Calculated properties

LaMgAuSi2 (space group I-4m2) was studied in r2SCAN, where its elastic constant (C11) equals 167 GPa, its elastic constant (C12) equals 42.9 GPa, its elastic constant (C13) equals 64.9 GPa, its elastic constant (C33) equals 151 GPa, its elastic constant (C44) equals 59.6 GPa and its elastic constant (C66) equals 46.4 GPa. Zr6PtSe2 (space group P-62m) was studied in r2SCAN, where its elastic constant (C11) equals 212 GPa, its elastic constant (C12) equals 89.1 GPa, its elastic constant (C13) equals 92.5 GPa, its elastic constant (C33) equals 203 GPa and its elastic constant (C44) equals 68.7 GPa. Within r2SCAN+rVV10, BiSbTeSe2 (space group R3m, no. 160) is found to have an elastic constant (C11) of 84.7 GPa, an elastic constant (C12) of 22.8 GPa, an elastic constant (C13) of 19.4 GPa, an elastic constant (C33) of 35.9 GPa, an elastic constant (C44) of 18.4 GPa and an elastic constant (C14) of -9.5 GPa. Within r2SCAN, LuPtGe (space group Pnma, no. 62) is found to have an elastic constant (C44) of 74.5 GPa, an elastic constant (C55) of 63.2 GPa and an elastic constant (C66) of 44.4 GPa. Within r2SCAN+rVV10, NaP15 (space group P-1) is found to have an elastic constant (C24) of 8.8 GPa, an elastic constant (C25) of -2.8 GPa, an elastic constant (C26) of 45.0 GPa, an elastic constant (C34) of -1.7 GPa, an elastic constant (C35) of 1.8 GPa and an elastic constant (C36) of 0.8 GPa. Within r2SCAN, BaCu(SO4)2 (space group P-1, no. 2) is found to have an elastic constant (C24) of -1.4 GPa, an elastic constant (C25) of -2.5 GPa, an elastic constant (C26) of 1.0 GPa, an elastic constant (C34) of -15.3 GPa, an elastic constant (C35) of -4.1 GPa and an elastic constant (C36) of 1.7 GPa. Within r2SCAN, Sc2RhPtGa4 (space group Amm2, no. 38) is found to have an elastic constant (C44) of 31.2 GPa, an elastic constant (C55) of 65.1 GPa and an elastic constant (C66) of 81.8 GPa. La5MnOs3O16 (space group P-1, no. 2) was studied in r2SCAN+U, where its elastic constant (C44) equals 68.7 GPa, its elastic constant (C55) equals 74.0 GPa, its elastic constant (C66) equals 68.5 GPa, its elastic constant (C14) equals 3.7 GPa, its elastic constant (C15) equals 7.4 GPa and its elastic constant (C16) equals -10.3 GPa. Mn3TiO8 (space group P63mc, no. 186) was studied in r2SCAN+U and HSE06, where its elastic constant (C11) equals 302 GPa, its elastic constant (C12) equals 94.2 GPa, its elastic constant (C13) equals 89.7 GPa, its elastic constant (C33) equals 213 GPa and its elastic constant (C44) equals 68.2 GPa. Within r2SCAN, K4Ni(N3)6·2H2O (space group P-1) is found to have an elastic constant (C24) of -8.7 GPa, an elastic constant (C25) of 2.0 GPa, an elastic constant (C26) of -1.0 GPa, an elastic constant (C34) of 2.0 GPa, an elastic constant (C35) of -0.3 GPa and an elastic constant (C36) of 0.3 GPa. Ag9Au2Sn (space group P4/mmm) was studied in r2SCAN, where its elastic constant (C11) equals 123 GPa, its elastic constant (C12) equals 95.8 GPa, its elastic constant (C13) equals 94.0 GPa, its elastic constant (C33) equals 122 GPa, its elastic constant (C44) equals 38.4 GPa and its elastic constant (C66) equals 33.5 GPa. CaCoIn5 (space group P4/mmm, no. 123) was studied in r2SCAN, where its elastic constant (C11) equals 106 GPa, its elastic constant (C12) equals 26.8 GPa, its elastic constant (C13) equals 37.5 GPa, its elastic constant (C33) equals 97.3 GPa, its elastic constant (C44) equals 33.1 GPa and its elastic constant (C66) equals 37.5 GPa.